{"formula": "tetragonal Mo1 Ru2 Zr3", "sg": "P4/mmm", "xc": "HSE", "unit-cell volume (Z = 1) [Å³]": 104.9}
{"formula": "orthorhombic Bi1 Ni2 O8 Sb1", "sg": "Imm2", "xc": "HSE", "unit-cell volume (Z = 2) [Å³]": 266.2}
{"formula": "orthorhombic Co1 Zr3", "sg": "Cmcm", "xc": "GGA-PBE", "unit-cell volume [Å³]": 317.3, "number of formula units Z": 4}
{"formula": "R-Nb2O5", "sg": "C2/m", "xc": "HSE", "unit-cell volume [Å³]": 193.9, "number of atoms in the cell": 14}
{"formula": "orthorhombic Cu1 Hf1 Ir1", "sg": "Cmcm", "xc": "HSEsol+SOC", "unit-cell volume [Å³]": 189.0, "number of atoms in the cell": 12}
{"formula": "rhombohedral Ag1 Au2 In2 Sn1", "sg": "R3m", "xc": "r²SCAN", "unit-cell volume (hexagonal axes) [Å³]": 415.2, "number of formula units Z": 3, "volume per atom [Å³]": 23.06}
{"formula": "triclinic Al2 I2 S1 Se1", "sg": "P-1", "xc": "rVV10", "remark": "doubtful: it relaxed to a cell whose proportions differ from the given one's by over 8%", "unit-cell volume [Å³]": 374.0, "number of atoms in the cell": 12}
{"formula": "tetragonal Ge7 Mg16 P32 Sn8 Zr1", "sg": "I-4", "xc": "r²SCANh", "unit-cell volume (Z = 2) [Å³]": 3021}
{"formula": "pyrite-type TiO2", "sg": "Pa-3", "xc": "MACE-MPA-0 (machine-learned potential)", "unit-cell volume (12 atoms) [Å³]": 117.7}
{"formula": "monoclinic Ge1 N4 Si2", "sg": "Cc", "xc": "GFN1-xTB (tight binding)", "unit-cell volume (Z = 4) [Å³]": 304.4, "volume per atom [Å³]": 10.87}
{"formula": "cubic Al1 F6 Rb2 Tl1", "sg": "Fm-3m", "xc": "HSE", "unit-cell volume [Å³]": 721.6, "number of atoms in the cell": 40, "volume per atom [Å³]": 18.04}
{"formula": "rhombohedral Pb1 Se2 Zn1", "sg": "R-3m", "xc": "revPBE+D3(BJ)", "unit-cell volume (hexagonal axes, 12 atoms) [Å³]": 275.9}
{"formula": "La5ScRh2Zn4", "sg": "I4mm", "xc": "SG4", "unit-cell volume (Z = 2) [Å³]": 551.7}
{"formula": "hexagonal Ga1 Pt1 V1", "sg": "P6_3/mmc", "xc": "r²SCAN+rVV10", "remark": "not the ground state; doubtful", "unit-cell volume [Å³]": 85.15, "number of atoms in the cell": 6}
{"formula": "tetragonal SrSnO3", "xc": "PET-MAD-S 1.6+D3(BJ) (machine-learned potential)", "unit-cell volume (20 atoms) [Å³]": 262.7}
{"formula": "BaPdGe3", "sg": "I4mm", "xc": "MACE-MPA-0 (machine-learned potential)", "unit-cell volume (Z = 2) [Å³]": 225.0}